Task: estimate the MACE-MPA-0 (machine-learned potential) result for orthorhombic Ti$_3$NiAl$_6$ (Amm2).
Answer: unit cell volume 305.6 Å³ and number of formula units Z 2

Task: estimate the HSE06 hybrid DFT result for rhombohedral GaAlO$_3$ (R3c).
Answer: cell volume V (hexagonal axes, Z = 6) 271.1 Å³

Q: What does r2SCAN meta-GGA give for monoclinic W$_2$Pt$_4$NiSi$_5$ (Pm)?
A: The cell volume (12 atoms) is 176.1 Å³ and the volume per atom is 14.68 Å³.

Q: What does BEEF-vdW give for rhombohedral Zn$_3$Al$_3$Ga$_2$ (R$\bar{3}$m)?
A: The unit cell volume (hexagonal axes, Z = 3) is 401.2 Å³.

Q: What does rMS-RPBEl give for tetragonal PtAu$_2$Zn (P4/mmm)?
A: The volume of the conventional unit cell is 62.47 Å³ and the number of atoms in the cell is 4.

Task: estimate the r2SCAN+rVV10 result for La3MgBi5 (P63/mcm).
Answer: cell volume (18 atoms) 544.3 Å³

Task: estimate the PBE+D3(BJ) result for Mo4S5Se3 (P3m1).
Answer: volume of the unit cell 218.0 Å³ and number of formula units Z 1

Q: What does PET-MAD-S 1.6 (machine-learned potential) give for Sn3S (Pmm2)?
A: The conventional cell volume (Z = 1) is 109.3 Å³.

Q: What does r2SCAN+rVV10 give for orthorhombic In$_3$TeI (Cmcm)?
A: The cell volume V is 712.6 Å³, the number of formula units Z is 4 and the volume per atom is 35.63 Å³.

Task: estimate the LAK result for orthorhombic Zr$_2$Ti$_2$NbN$_5$ (Immm).
Answer: cell volume 222.6 Å³ and number of formula units Z 2

Q: What does r2SCAN meta-GGA give for Ba2PuZrO6 (Fm-3m)?
A: The volume of the unit cell (40 atoms) is 635.2 Å³.

Task: estimate the r2SCAN meta-GGA result for orthorhombic CaAu (Cmcm).
Answer: volume of the unit cell (Z = 4) 202.0 Å³ and volume per atom 25.25 Å³

Q: What does MACE-MPA-0 (machine-learned potential) give for monoclinic CdHg$_2$In$_3$Sb$_3$Se$_3$ (Cm)?
A: The unit cell volume (24 atoms) is 807.2 Å³ and the volume per atom is 33.64 Å³.

Task: estimate the DFT-LDA result for monoclinic SnCdSSe (Pm).
Answer: volume of the conventional unit cell (8 atoms) 181.2 Å³ and volume per atom 22.65 Å³

Task: estimate the r2SCAN+rVV10 result for monoclinic ordered Cs$_3$AgBr$_{1.5}$Cl$_{0.5}$ (C2/m).
Answer: conventional cell volume (24 atoms) 1140 Å³

Task: estimate the HSE06 hybrid DFT result for CuInS2 (Pna21).
Answer: unit cell volume (16 atoms) 344.8 Å³